Calculated properties

With PBEsol, we obtain for AgCd<sub>2</sub>GaSe<sub>4</sub> (space group I-42m) a lowest optical-branch frequency at the BZ center (negative for an imaginary mode) of 32.80 cm⁻¹. With AM05, we obtain for MgTiGa<sub>2</sub> (space group P4/mmm) (+1.6% uniaxial strain along [001]) a lowest optical-branch frequency at the BZ center (negative for an imaginary mode) of 152.0 cm⁻¹. With r2SCAN, we obtain for MgTlO<sub>6</sub>I (space group P312) (at 12 GPa) a lowest optical-branch frequency at the BZ center (negative for an imaginary mode) of 81.02 cm⁻¹. With MACE-MPA-0 (machine-learned potential), we obtain for NiWF<sub>6</sub> (space group R-3) a lowest optical-branch frequency at the BZ center (negative for an imaginary mode) of 78.23 cm⁻¹. Calculations on ordered Mg<sub>0.6</sub>Zn<sub>0.4</sub>O (space group C2/m) (+0.75% biaxial strain in the (010) plane) with PBEsol yield a lowest optical-branch frequency at the BZ center (negative for an imaginary mode) of 131.7 cm⁻¹. Calculations on alpha′-gallium(III) sulfide (space group Cc) with r2SCAN yield a lowest optical-branch frequency at the BZ center (negative for an imaginary mode) of 73.88 cm⁻¹, a mean high-frequency relative permittivity of 5.460 and a n<sub>∞</sub> (orientational average) of 2.337. As measured, Ga2S3 (γ, F-43m) has an electronic permittivity of 5.8 (298 K, infrared reflectivity). Calculations on ordered In<sub>0.75</sub>Al<sub>0.25</sub>P<sub>0.5</sub>As<sub>0.5</sub> (space group R3m) with PET-OMat-S (machine-learned potential) yield a lowest optical-branch frequency at the BZ center (negative for an imaginary mode) of 38.95 cm⁻¹. Calculations on InGa3AlSb5 (space group R3m) (+2% biaxial strain in the (0001) plane, other dimensions held) with GAM yield a lowest optical-branch frequency at the BZ center (negative for an imaginary mode) of 31.03 cm⁻¹. Calculations on Al2In2PAsSb2 (space group Fmm2) (-1% uniaxial strain along [100]) with r2SCAN yield a lowest optical-branch frequency at the BZ center (negative for an imaginary mode) of 63.48 cm⁻¹. With r2SCAN, we obtain for Fe<sub>7</sub>Co (space group R-3m) a lowest optical-branch frequency at the BZ center (negative for an imaginary mode) of 162.4 cm⁻¹. With PET-OMat-S (machine-learned potential), we obtain for ordered Cs<sub>0.75</sub>Rb<sub>0.25</sub>Cl (space group Cmmm) a lowest optical-branch frequency at the BZ center (negative for an imaginary mode) of 32.33 cm⁻¹. Calculations on MgNbCu<sub>4</sub> (space group F-43m) with HSE06 yield a lowest optical-branch frequency at the BZ center (negative for an imaginary mode) of 87.06 cm⁻¹. With PET-OMAD-S (machine-learned potential), we obtain for SrGa2Se2Te2 (space group Cccm) a lowest optical-branch frequency at the BZ center (negative for an imaginary mode) of 36.28 cm⁻¹, a direction-averaged lattice contribution to the thermal conductivity at room temperature of 1.249 W m-1 K-1 and an orientation-averaged phonon thermal conductivity at room temperature for isotopically pure material of 1.263 W m-1 K-1. Calculations on Ba<sub>6</sub>Sr<sub>2</sub>MgCa<sub>3</sub> (space group Imm2) (+1.5% uniaxial strain along [100], other dimensions held) with PET-MAD-S 1.6 (machine-learned potential) yield a lowest optical-branch frequency at the BZ center (negative for an imaginary mode) of 20.64 cm⁻¹. Calculations on WIn2SbO8 (space group Cmmm) with SevenNet-0 (machine-learned potential) yield a lowest optical-branch frequency at the BZ center (negative for an imaginary mode) of 103.0 cm⁻¹. Calculations on TiSiO<sub>4</sub> (titanium orthosilicate) (space group I-4m2) with MACE-MPA-0 (machine-learned potential) yield a lowest optical-branch frequency at the BZ center (negative for an imaginary mode) of 231.2 cm⁻¹.